Within r²SCAN, the (001) surface of TbGa [Cmcm] (ending in TbGa over TbGa) is found to have an outward relaxation of surface Tb atoms relative to the slab center of -0.08 Å and an outward relaxation of surface Ga atoms relative to the slab center of -0.12 Å.

Within r²SCAN, the (120) facet of wurtz-stannite Cu$_{2}$MnSiS$_{4}$ (CuS termination above MnS and S) is found to have an outward relaxation of surface Cu atoms relative to the slab center of -0.54 Å and an outward relaxation of surface S atoms relative to the slab center of 0.02 Å.

Within r²SCAN, the (10$\bar{1}$1) facet of Ca$_{3}$Pd$_{2}$ [R$\bar{3}$] (Pd termination above Ca) is found to have an outward relaxation of surface Pd atoms relative to the slab center of -0.22 Å.

The (10$\bar{1}$4) facet of KGdS$_{2}$ [R$\bar{3}$m] (S termination above KGd) was studied in r2SCAN+rVV10, where its outward relaxation of surface S atoms relative to the slab center equals -0.01 Å.

Within r²SCAN, the (112) surface of MoMn2B4 [Immm] (ending in B over MnB) is found to have an outward relaxation of surface B atoms relative to the slab center of -0.08 Å.

The (10-1) surface of Ca3Al2P4 [C2/c] (ending in Al over CaP) was studied in r²SCAN, where its outward relaxation of surface Al atoms relative to the slab center equals -0.65 Å.

Within r2SCAN+U, the (001) facet of CaMnO$_{3}$ (calcium manganite) [Pnma] (2 O termination above O) is found to have an outward relaxation of surface O atoms relative to the slab center of -0.15 Å.

Within r²SCAN, the (100) facet of Sr$_{2}$Ru$_{3}$O$_{8}$ [C2/m] (Sr termination above 4 O) (remark: The ionisation energy lies outside the usual range, so it may be wrong) is found to have an outward relaxation of surface Sr atoms relative to the slab center of -0.41 Å.

The (20-1) surface of monoclinic GeAs [C2/m] (ending in As over 2 As) was studied in r2SCAN+rVV10, where its outward relaxation of surface As atoms relative to the slab center equals -0.01 Å.

The (10$\bar{1}$4) facet of TlDyTe$_{2}$ [R$\bar{3}$m] (Te termination above TlDy) was studied in r2SCAN+rVV10, where its outward relaxation of surface Te atoms relative to the slab center equals 0.03 Å.

Within r2SCAN+rVV10, the (10$\bar{1}$0) facet of Rb$_{6}$HgSe$_{4}$ [P6$_{3}$mc] (Rb termination above 2 Rb) is found to have an outward relaxation of surface Rb atoms relative to the slab center of -0.26 Å.

The (102) facet of SrZn$_{4}$Ge$_{3}$ [P4/mmm] (Zn termination above Ge) was studied in r²SCAN, where its outward relaxation of surface Zn atoms relative to the slab center equals -0.79 Å.

Within r2SCAN+rVV10, the (011) surface of C24H32CuN4O6 [P-1] (ending in H (out of 3 H) over 2 H (out of 3 H) and 2 H) is found to have an outward relaxation of surface H atoms relative to the slab center of 0.07 Å.

The (010) facet of C$_{32}$H$_{28}$CaO$_{14}$PbS$_{4}$ [C2/m] (2 O (out of C$_{2}$O$_{2}$) termination above S (out of C$_{2}$S), 2 H, 2 C (out of C$_{2}$S), 2 C, 2 H, 2 C (out of C$_{2}$O$_{2}$) and 2 C) was studied in r2SCAN+rVV10, where its outward relaxation of surface O atoms relative to the slab center equals -0.02 Å.

The (0001) facet of NbFe$_{6}$Ge$_{6}$ [P6/mmm] (half a plane of Ge termination above Ge) was studied in r²SCAN, where its outward relaxation of surface Ge atoms relative to the slab center equals 0.10 Å.

The (10-10) surface of CaZnSn [P63mc] (ending in half a plane of Ca over ZnSn) was studied in r²SCAN, where its outward relaxation of surface Ca atoms relative to the slab center equals -0.24 Å.